First-principles data

Q: What does r2SCAN + SOC give for FeCr2GeN (space group Pmm2, No. 25)?
A: The Fe orbital moment for magnetization along the a axis is 0.065 μB and the Fe orbital moment for magnetization along the b axis is 0.038 μB.

Task: estimate the r2SCAN + SOC result for AgMn2Se4 (space group Fd-3m).
Answer: Ag orbital moment for magnetization along the a axis 0.006 μB, Mn orbital moment for magnetization along the a axis 0.017 μB and Se orbital moment for magnetization along the a axis 0.012 μB

Task: estimate the r2SCAN + SOC result for FeV3Hf2 (space group P6_3/mmc, No. 194).
Answer: orbital magnetic moment of iron with spins along c 0.049 μB and Fe orbital moment for magnetization along the a axis 0.030 μB

Task: estimate the r2SCAN + SOC result for Al2CoNb3C (space group Fd-3m, No. 227).
Answer: Co orbital moment for magnetization along the a axis 0.018 μB

Q: What does r2SCAN + SOC give for Pt2NiCuO6 (space group Cmmm, No. 65)?
A: The Cu orbital moment for magnetization along the b axis is 0.019 μB and the orbital magnetic moment of copper with spins along c is 0.029 μB.

Task: estimate the r2SCAN + SOC result for NiCo5 (space group Amm2, No. 38).
Answer: Ni orbital moment for magnetization along the a axis 0.043 μB and orbital magnetic moment of nickel with spins along c 0.037 μB

Task: estimate the r2SCAN + SOC result for CrMn2Pt (space group P4/mmm).
Answer: orbital magnetic moment of chromium with spins along c 0.007 μB and Cr orbital moment for magnetization along the a axis -0.001 μB

Q: What does r2SCAN + SOC give for GaVNb (space group Imma, No. 74)?
A: The orbital magnetic moment of vanadium with spins along c is -0.018 μB.

Q: What does r2SCAN + SOC give for Cu4Pd3Ni (space group P4/mmm, No. 123)?
A: The orbital magnetic moment of nickel with spins along c is 0.065 μB and the Ni orbital moment for magnetization along the a axis is 0.062 μB.

Q: What does r2SCAN + SOC give for TiVMnCo (space group P4mm)?
A: The orbital magnetic moment of titanium with spins along c is 0.002 μB, the orbital magnetic moment of vanadium with spins along c is -0.004 μB, the orbital magnetic moment of manganese with spins along c is 0.003 μB, the orbital magnetic moment of cobalt with spins along c is 0.036 μB, the Ti orbital moment for magnetization along the a axis is 0.003 μB and the V orbital moment for magnetization along the a axis is -0.003 μB.

Q: What does r2SCAN + SOC give for AgCoZr2 (space group P4/mmm, No. 123)?
A: The orbital magnetic moment of zirconium with spins along c is -0.001 μB, the orbital magnetic moment of cobalt with spins along c is 0.056 μB and the Co orbital moment for magnetization along the b axis is 0.053 μB.

Q: What does r2SCAN + SOC give for CrBi2Se4Cl (space group C2/m, No. 12)?
A: The Cr orbital moment for magnetization along the b axis is -0.026 μB.

Q: What does r2SCAN + SOC give for HfFe (space group Pm-3m)?
A: The orbital magnetic moment of iron with spins along c is 0.003 μB and the Fe orbital moment for magnetization along the a axis is 0.003 μB.

Q: What does r2SCAN + SOC give for WCrBiO6 (space group P4_2nm, No. 102)?
A: The orbital magnetic moment of chromium with spins along c is -0.036 μB, the orbital magnetic moment of tungsten with spins along c is -0.001 μB, the Cr orbital moment for magnetization along the a axis is -0.039 μB and the W orbital moment for magnetization along the a axis is -0.004 μB.

Task: estimate the r2SCAN + SOC result for Fe3Co2Ni3 (space group Immm).
Answer: orbital magnetic moment of cobalt with spins along c 0.078 μB

Task: estimate the r2SCAN + SOC result for CuCo (space group R-3m, No. 166).
Answer: orbital magnetic moment of cobalt with spins along c 0.077 μB and Co orbital moment for magnetization along the a axis 0.075 μB